Na$_2$Hg$_2$CaBi$_2$ [R$\bar{3}$m, no. 166] was studied in HISS, where its unit cell volume (hexagonal axes, 21 atoms) equals 635.6 Å³.
Within HSE06+D3, GaAsSe4 [P-42c] is found to have a volume of the unit cell (12 atoms) of 353.8 Å³.
ZrAuGa [F$\bar{4}$3m, no. 216] was studied in DFT (PBEsol), where its cell volume V equals 241.2 Å³, its number of atoms in the cell equals 12 and its volume per atom equals 20.10 Å³.
WHf$_2$S$_4$Se$_2$ [P3m1, no. 156] was studied in r2SCAN+D3(BJ), where its cell volume (Z = 1) equals 198.7 Å³.
Mg$_3$CdHf$_4$Pd$_6$ [Pm, no. 6] was studied in PET-OMat-S (machine-learned potential), where its unit-cell volume (14 atoms) equals 267.1 Å³.
Within r2SCAN meta-GGA, Cu$_3$VSe$_4$ [P$\bar{4}$3m, no. 215] is found to have a conventional cell volume of 173.9 Å³ and a number of atoms in the cell of 8.
monoclinic CePO$_4$ was studied in SCAN, where its unit cell volume (24 atoms) equals 300.0 Å³.
MnP-type NiSi [Pnma, no. 62] was studied in DFT (PBE), where its cell volume (Z = 4) equals 97.76 Å³ and its volume per atom equals 12.22 Å³.
In$_2$SnSTe$_2$ [P3m1, no. 156] was studied in MACE-MPA-0 (machine-learned potential), where its unit cell volume equals 173.3 Å³ and its number of atoms in the cell equals 6.
LiTlS [P4/nmm, no. 129] was studied in r2SCAN+rVV10, where its volume of the conventional unit cell equals 128.2 Å³, its number of formula units Z equals 2 and its volume per atom equals 21.37 Å³.
Within HISS+SOC, LaNi$_2$PO [Cmcm, no. 63] is found to have a cell volume (20 atoms) of 270.7 Å³.
La$_2$LuAlO$_6$ [C2/m, no. 12] was studied in r2SCAN meta-GGA, where its unit-cell volume (Z = 2) equals 254.8 Å³ and its volume per atom equals 12.74 Å³.
Na2CdSe2 [Cc] was studied in r2SCAN+rVV10, where its unit-cell volume equals 513.6 Å³ and its number of formula units Z equals 4.
La$_2$W$_4$Pb$_2$SiGeC$_2$ [I4mm, no. 107] was studied in r2SCAN meta-GGA, where its unit cell volume equals 446.5 Å³ and its number of formula units Z equals 2.
Cu$_2$HgSnS$_4$ [Ama2, no. 40] was studied in r2SCAN meta-GGA, where its cell volume V equals 687.7 Å³ and its number of atoms in the cell equals 32.
La$_2$MgN$_3$ [Immm, no. 71] was studied in r2SCAN meta-GGA, where its volume of the conventional unit cell equals 192.8 Å³, its number of atoms in the cell equals 12 and its volume per atom equals 16.07 Å³.
Within r2SCAN+U, CsNi2CoO6 [P-31m] is found to have a unit cell volume of 142.9 Å³ and a number of formula units Z of 1.
Within r2SCAN meta-GGA, Pb$_2$NbN$_3$ [C2/c, no. 15] is found to have a cell volume of 894.5 Å³ and a number of atoms in the cell of 48.
LuTi2TaO8 [I-4m2] was studied in DFT (PBEsol), where its unit cell volume (24 atoms) equals 290.2 Å³.
Ca$_2$TlIO$_6$ [R3, no. 146] was studied in MACE-MPA-0 (machine-learned potential), where its cell volume (hexagonal axes) equals 479.8 Å³, its number of atoms in the cell equals 30 and its volume per atom equals 15.99 Å³.
FeRh$_4$CuGa$_2$ [P4/mmm, no. 123] was studied in r2SCAN meta-GGA, where its cell volume V equals 106.0 Å³ and its number of formula units Z equals 1.
LaYSnSe [R3m, no. 160] was studied in PET-MAD-S 1.6 (machine-learned potential), where its unit-cell volume (hexagonal axes, 12 atoms) equals 356.1 Å³ and its volume per atom equals 29.68 Å³.
RbOH [P4mm] was studied in r2SCAN meta-GGA, where its unit cell volume equals 45.93 Å³ and its number of formula units Z equals 1.
Within DFT (PBEsol), MgZnTe$_2$ [Fdd2, no. 43] is found to have a unit-cell volume of 979.5 Å³, a number of formula units Z of 8 and a volume per atom of 30.61 Å³.